Simulation summary

Ca2Mn2Zn15 (R-3m) | r2SCAN | net magnetic moment 0.00 μB per atom
AlWSi (Fdd2) | r2SCAN | net magnetic moment 0.00 μB per atom
CrTaO4 (P2/m) | r2SCAN+U (remark: the magnetic order is undecided) | net magnetic moment 0.30 μB per atom
SnRb$_{2}$Te$_{5}$ (I4/mcm) | r2SCAN+rVV10 | net magnetic moment 0.00 μB per atom
NpRh3Zn2 (P-3m1) | r2SCAN | net magnetic moment 0.53 μB per atom
Ga$_{2}$ZnGeN$_{4}$ (I$\bar{4}$) | r2SCAN | net magnetic moment 0.00 μB per atom
TiMn$_{2}$Se$_{4}$ (Cm) | r2SCAN | net magnetic moment 0.00 μB per atom
Sn$_{2}$CaP$_{2}$ (R$\bar{3}$m) | rev-vdW-DF2 | net magnetic moment 0.00 μB per atom